Simulation summary

## Sn2Ga2Zn2Sb5P [C2, #5]
PET-OMat-S (machine-learned potential) results
G_H: 22.67 GPa
VRH Young's modulus: 57.95 GPa
Poisson's ratio ν_H in the Hill approximation: 0.278
longitudinal acoustic velocity (polycrystalline average): 3.750 km/s
isotropic aggregate V_S: 2.079 km/s
Debye temperature (elastic): 221.2 K